Simulation summary

Calculations on vacancy-ordered double perovskite cesium hexachlorotungstate(IV) with r2SCAN meta-GGA yield a formation energy from the elements of -1.71 eV atom⁻¹. When it is measured, the formation enthalpy is -1446 kJ/mol (298 K, combustion calorimetry). With r2SCAN meta-GGA, we obtain for Sc5Ni4Ru (P4/mmm) (remark: metallic, and in good metals electrons carry most of the heat) a K/μ of 2.32, a longitudinal speed of sound of 5.71 km/s, a shear wave velocity of 2.99 km/s, a vm of 3.34 km/s, a Debye temperature of 397 K and a minimum lattice contribution to the thermal conductivity of 1.0 W m-1 K-1. Calculations on ZnSi7P2 (P-4m2) with HSE06 hybrid DFT yield a computed band gap Eg of 0.85 eV. Calculations on Ca3InBi2N (Immm) with r2SCAN+rVV10 yield a formation energy from the elements of -0.88 eV atom⁻¹. With HSE06 + spin-orbit coupling, we obtain for electrons in the conduction band of ordered ZnTe0.125Se0.875 (F-43m) a Seebeck coefficient α for a doping density of 1e+18/cm³ at 900 K of -387 μV K⁻¹, a Seebeck coefficient α for a doping density of 1e+19/cm³ at 900 K of -200 μV K⁻¹ and a Seebeck coefficient α for a doping density of 1e+20/cm³ at 900 K of -68 μV K⁻¹. Calculations on ScRhIrSn (I-4m2) with r2SCAN meta-GGA yield an electric field gradient Vzz at Sc of -0.87 ×10²¹ V/m², a quadrupole asymmetry parameter for scandium of 0.00, a size of the Sc NMR quadrupolar coupling CQ of 4.65 MHz, a highest-frequency Sc NQR line of 0.996 MHz and a quadrupole asymmetry parameter for rhodium of 0.00. With r2SCAN+rVV10, we obtain for I-42m Ag2BaGeS4(001) on Fm-3m GeTe(100) an ideal work of separation (W_sep) of 0.35 J/m², a shortest nearest-neighbor distance across the interface of 3.00 angstrom and an interface dipole barrier of 0.28 eV. With r2SCAN meta-GGA, we obtain for ScHf5N6 (C2/m) a 3d orbital population per Sc atom (occupied states) of 1.6, an occupied Sc 3d band center relative to the Fermi level of -4.36 eV, a 5d orbital population per Hf atom (occupied states) of 2.4, an occupied Hf 5d band center relative to the Fermi level of -4.77 eV, a 2p orbital population per N atom (occupied states) of 4.2 and an occupied N 2p band center relative to the Fermi level of -5.71 eV. Calculations on C22H16O (P-1) with r2SCAN + spin-orbit coupling yield a spin-splitting energy ΔE (VB) of 0.00 meV, a spin-splitting coefficient αVB of 0.00 eV Å, a SOC-induced conduction-band spin splitting of 0.00 meV and a spin-splitting coefficient αCB of 0.00 eV Å. Calculations on TiGeO4 (I-4m2) with DFT (PBEsol) yield a lowest q = 0 optical phonon frequency ν_opt (minus sign if imaginary) of 187.3 1/cm, an average high-frequency dielectric constant of 5.338, a direction-averaged n(0) of 2.310 and an extraordinary minus ordinary refractive index of 0.017. With MS2, we obtain for Cs2BaCdHgS4 (Cm) a computed band gap Eg of 1.83 eV. With r2SCAN+rVV10, we obtain for I4/mmm In(001) on Fm-3m RbI(100) (remark: this method failed a lab check: work of separation) an ideal work of separation (W_sep) of 0.308 J/m². Calculations on Np2AmO6 (P-3m1) with HSE06 hybrid DFT yield a computed band gap Eg of 0.00 eV. Calculations on AlAsSiSe (P3m1) (uniaxial strain ε = +1% along [11-20]) with rVV10 yield a computed band gap Eg of 0.72 eV. With r2SCAN+rVV10 with HSE06 band edges, we obtain for the cubic CaF2(111)/orthorhombic RbO(011) heterojunction a valence-band offset (CaF2 minus RbO) of -6.68 eV and a conduction-band offset (CaF2 minus RbO) of -0.689 eV. With SevenNet-0 (machine-learned potential), we obtain for CdSnSe2 (P4/mmm) a volume per atom of 25.6 Å3/atom.